We ran r²SCAN on TaCr2 on GaN(0001) and found that its interfacial energy γ is 1.13 J/m2.
We ran rVV10 on C5H5FBrN (space group #11) (remark: doubtful) and found that its reciprocal of the direction-averaged inverse hole effective mass is 2.318 m_0.
When Se substituting for O (site 4 of 4) in LaTaO4 (space group Cmc21) (6.25% Se) is calculated with HSE, the calculated largest energy gap near the Fermi level is 3.531 eV and the calculated E_gap (HOMO-LUMO) is 3.531 eV.
We ran rev-vdW-DF2 on PbP2O6F2 (space group P-3) and found that its formation enthalpy is -2.04 eV atom⁻¹.
We ran r²SCAN + spin-orbit coupling on hole transport in MgScRhO4 (space group #74) and found that its peak thermoelectric power factor per relaxation time at 300 K is 5.5 ×10¹⁰ W/(m K² s), its peak thermoelectric power factor per relaxation time at 600 K is 17 ×10¹⁰ W/(m K² s) and its peak thermoelectric power factor per relaxation time at 900 K is 26 ×10¹⁰ W/(m K² s).
We ran r²SCAN on a Ta2V3C4(001) slab (space group #12) and found that its surface formation energy is 2.26 J/m2.
In experiments on ZnO (P63mc), the refractive index is 2.029 (wurtzite, one of two listed values) and the size of the birefringence is 0.016 (zincite, at 589 nm, uniaxial positive). We ran BLYP on ZnO (remark: of the electrons alone, at long wavelengths) and found that its refractive index n is 2.25 and its Δn is 0.0151.
When Rb2K2OI2 (space group #139) is calculated with r²SCAN+rVV10, the net magnetic moment μ is 0.00 Bohr magnetons per atom.
When AlSi8As (space group Pmn21) is calculated with r²SCAN+rVV10, the formation enthalpy is -0.08 eV atom⁻¹.
We ran r²SCAN on Ba2Mg3ZnGe4 (space group #115) and found that its shortest Mg–Ge bond length is 2.69 Å, its shortest Zn–Ge bond length is 2.73 Å and its shortest Ba–Ge bond length is 3.51 Å.
We ran r²SCAN on Sr2ZnN2 (space group #139) and found that its high-frequency dielectric constant ε∞ is 5.61, its ε_ion is 9.77, its refractive index n is 2.37, its Δn is 0.448, its below-bandgap Fresnel reflectance is 0.165 and its high-frequency polarizability α∞ is 13.7 Å³ per formula unit.
When Yb(BH4)2 (space group #70) is calculated with r²SCAN, the distance to the convex hull is 0.0 meV per atom, the cohesive energy per atom is 3.39 eV atom⁻¹, the mass density is 3.37 g cm⁻³ and the ΔEf with SOC is -0.377 eV atom⁻¹.
When the Al(Hf)–La(Hf) pair in HfO2 (space group #29) is calculated with HSE (remark: the host may rearrange around Al_Hf–La_Hf(+1); shallow levels aren't counted), the upper limit of the stable charge-state range is 1 e.
We ran r²SCAN on AuF3 (space group #167) and found that its electric field gradient Vzz at F is 27.5 ×10²¹ V/m² and its asymmetry parameter of the electric field gradient at F is 0.05.
When Mg4RhPd3 (space group #166) is calculated with r²SCAN, the 4d orbital population per Rh atom (occupied states) is 9.0, the occupied Rh 4d band centre relative to EF is -2.13 eV, the 4d orbital population per Pd atom (occupied states) is 9.6 and the occupied Pd 4d band centre relative to EF is -3.43 eV.
We ran MACE-MPA-0 (machine-learned potential) on Hf3SnSe8 (space group P2) and found that its lowest ω_opt(Γ) (< 0 if imaginary) is 32.21 cm⁻¹.
We ran r²SCAN+rVV10 on Mg2I3Cl (space group C2/m) and found that its volume is 32.7 Å³ per atom.
When Ca2Rh4PdSb3 (space group P-4m2) is calculated with r²SCAN, the imaginary dielectric function ε2 (interband only) at 0.5 eV is 51, the imaginary dielectric function ε2 (interband only) at 0.75 eV is 36, the imaginary dielectric function ε2 (interband only) at 1 eV is 33, the imaginary dielectric function ε2 (interband only) at 1.25 eV is 30, the imaginary dielectric function ε2 (interband only) at 1.5 eV is 23 and the imaginary dielectric function ε2 (interband only) at 2 eV is 14.
We ran r²SCAN on NaFeO3 (space group #167) (remark: not the ground state) and found that its lowest ω_opt(Γ) (< 0 if imaginary) is -287.6 cm⁻¹.
When C36H22F10 (space group #2) is calculated with r²SCAN+rVV10 shifted to the HSE06 gap, the refractive index at 589 nm for light polarized at 44° to b is 1.52, the refractive index at 589 nm for light polarized at 47° to b is 1.94 and the n(589 nm) at 43° from the a axis is 4.58.
When CaPd4Cu2 (space group #139) is calculated with r²SCAN, the volume is 15.8 Å³ per atom.
We ran r²SCAN on Y2RuAl4Ge2 (space group I4/mmm) and found that its shortest Ru–Al bond length is 2.48 Å, its shortest Al–Ge bond length is 2.84 Å and its shortest Y–Ge bond length is 2.98 Å.
We ran r²SCAN on O(N) (next to 2 In, 3 Sc and 1 Y) in Y3Sc2InN6 (space group #8) (1 in every 12 substituted) and found that its a-axis lattice constant is 17.35 Å, its unit cell dimension b is 3.354 Å, its lattice constant c is 5.789 Å, its average bond length at the dopant site (6 nearest neighbors) is 2.395 Å and its ΔV/V (per-atom volumes) is -0.351 %.
We ran r²SCAN on Ca3Ag2Au2 (space group #65) and found that its Ca 3d PDOS at EF (states/eV/Ca atom) is 0.45, its Ag 4d PDOS at EF (states/eV/Ag atom) is 0.027 and its Au 5d PDOS at EF (states/eV/Au atom) is 0.042.
We ran HSE on a Ta3V2Mo3(010) slab (space group #71) (4.5 Å thick) (remark: doubtful: it includes the strain energy of another functional's geometry) and found that its surface formation energy is 2.98 J/m2.
We ran Meep, on r²SCAN with the gap of HSE06 on LaZnSbO (space group #129) (gap: HSE06, wavelength: 365, period: 100, width: 30, height: 225) and found that its extinction ratio of the wire grid at 365 nm is 63.7 dB and its WGP transmission T (λ = 365 nm) is 36 %.
We ran r²SCAN on ZrTiInAl (space group P4mm) and found that its density of electronic states at εF is 0.72 per eV per atom.
When La6SnAs2Se3 (space group #12) is calculated with r²SCAN+rVV10, the density of electronic states at εF is 0.35 per eV per atom.
When MoF5 (space group #57) is calculated with r²SCAN+U+rVV10, the largest magnetic moment from the spin density integrated over an atomic sphere is 0.49 μB and the stabilization energy of the best altermagnetic state over the best competing magnetic state is -0.1 meV per magnetic atom.
When Na4FePtO6 (space group #5) (300 K) is calculated with r²SCAN+U, the grain-interior phonon thermal conductivity parallel to a at 100 nm grain size is 4.5 W/m·K, the b-axis κph within one 100 nm crystallite is 4.1 W/m·K and the lattice contribution to the thermal conductivity along c within one grain of size 100 nm is 2.9 W/m·K.
When Sc2Si4O11 (space group #2) (uniaxial strain ∥ [100]: +1.6%) is calculated with rev-vdW-DF2, the volume is 14.7 Å³ per atom.
When CsKCAs2 (space group #8) (1/1 SL) is calculated with r²SCAN+D3(BJ), the formation enthalpy is -0.11 eV atom⁻¹.